Calculated properties

## MgMnScO4 (space group P2/m)
r²SCAN+U results
cell volume V (14 atoms): 158.1 Å³
volume per atom: 11.29 Å³

## monoclinic potassium germyl (space group #11)
r²SCAN results
cell volume V (Z = 2): 167.9 Å³
volume per atom: 16.79 Å³

## BaWO4 (space group P21/m)
r²SCAN results
cell volume V: 178.5 Å³
number of formula units Z: 2

## trigonal VNbTa<sub>4</sub>N<sub>6</sub> (space group #143)
PBEsol results
cell volume V: 130.4 Å³
number of formula units Z: 1

## Br₆K₅Rb (space group Cm)
LDA results
cell volume V: 801.3 Å³
number of formula units Z: 2

## monoclinic ordered In<sub>0.25</sub>Al<sub>0.75</sub>Sb (space group #8)
r²SCAN+D4 results
cell volume V: 488.2 Å³
number of atoms in the cell: 16
volume per atom: 30.51 Å³

## hexagonal Bi<sub>2</sub>RhTi<sub>6</sub> (space group #189)
r²SCAN results
cell volume V (9 atoms): 169.9 Å³
volume per atom: 18.88 Å³

## La4PtN2Te2 (space group C2/m)
r²SCAN+rVV10 results
cell volume V (18 atoms): 477.2 Å³

## monoclinic UBa<sub>2</sub>O<sub>4</sub>Se<sub>2</sub> (space group #12)
r²SCAN results
cell volume V (18 atoms): 379.8 Å³

## Cs2NaLaCl6 (space group C2/m)
r²SCAN+rVV10 results
cell volume V (20 atoms): 645.4 Å³
volume per atom: 32.27 Å³

## monoclinic Ni<sub>2</sub>Co<sub>15</sub>Y<sub>2</sub> (space group #12)
r²SCAN results
cell volume V (38 atoms): 476.9 Å³

## cubic SnAuCd (space group #216)
GAM results
cell volume V (12 atoms): 317.6 Å³

## monoclinic PdCd<sub>4</sub>Ag<sub>8</sub>Ge<sub>3</sub>Te<sub>12</sub>Se<sub>4</sub> (space group #8)
r²SCAN+rVV10 results
cell volume V: 1908 Å³
number of formula units Z: 2

## NbVC2 (space group R3m)
PBEsol results
cell volume V (hexagonal axes): 149.1 Å³
number of formula units Z: 3

## tetragonal PdRh<sub>4</sub>Sc<sub>5</sub> (space group #123)
r²SCAN results
cell volume V: 168.0 Å³
number of atoms in the cell: 10

## Fe2TiO4 (space group C2/c)
r²SCAN+U results
cell volume V: 313.6 Å³
number of atoms in the cell: 28
volume per atom: 11.20 Å³

## trigonal CuNaBrI (space group #156)
PET-OMat-S (machine-learned potential) results
cell volume V: 126.8 Å³
number of atoms in the cell: 4

## rhombohedral Sr<sub>2</sub>SiGeH<sub>12</sub> (space group #166)
SOGGA results
cell volume V (hexagonal axes): 461.6 Å³
number of formula units Z: 3

## rhombohedral Ga<sub>2</sub>MgSe<sub>2</sub>S<sub>2</sub> (space group #166)
r²SCAN+rVV10 results
cell volume V (hexagonal axes): 464.3 Å³
number of atoms in the cell: 21

## NbPt3 (space group P4/mmm)
BEEF-vdW results
cell volume V: 65.17 Å³
number of atoms in the cell: 4

## hexagonal PtBaS<sub>3</sub> (space group #194)
r²SCAN results
cell volume V (Z = 2): 238.4 Å³
volume per atom: 23.84 Å³

## LiLuF4 (space group I41/a)
PBE+D3 results
cell volume V: 280.3 Å³
number of atoms in the cell: 24

## delafossite CuScO<sub>2</sub> (space group #166)
vdW-DF-cx results
cell volume V (hexagonal axes): 152.5 Å³
number of formula units Z: 3
volume per atom: 12.71 Å³

## InGaS2 (space group R3m)
PET-OMat-S+D3(BJ) (machine-learned potential) results
cell volume V (hexagonal axes): 285.2 Å³
number of formula units Z: 3

## orthorhombic GaAg<sub>5</sub>Pd<sub>2</sub> (space group #55)
r²SCAN results
cell volume V (16 atoms): 261.1 Å³

## orthorhombic ordered Hf<sub>0.25</sub>Zr<sub>0.75</sub>O<sub>2</sub> (space group #38)
PET-OMat-S+D3(BJ) (machine-learned potential) results
cell volume V: 269.7 Å³
number of atoms in the cell: 24

## tetragonal CoCsO<sub>2</sub> (space group #129)
r²SCAN results
remark: not the ground state
cell volume V: 139.5 Å³
number of formula units Z: 2
volume per atom: 17.44 Å³

## trigonal BiPb<sub>5</sub>Te<sub>6</sub> (space group #164)
vdW-DF-cx results
cell volume V: 403.1 Å³
number of formula units Z: 1
volume per atom: 33.59 Å³

## CuPS (space group Pnma)
PET-OMAD-S (machine-learned potential) results
cell volume V (12 atoms): 202.5 Å³

## tetragonal Ru<sub>2</sub>MoNb<sub>3</sub> (space group #123)
PBEsol results
cell volume V (6 atoms): 94.44 Å³

## monoclinic NO<sub>2</sub>B<sub>2</sub>F<sub>7</sub> (space group #15)
r²SCAN+rVV10 results
cell volume V (48 atoms): 570.2 Å³
volume per atom: 11.88 Å³

## tetragonal PbNb<sub>2</sub> (space group #139)
r²SCAN results
cell volume V (6 atoms): 119.3 Å³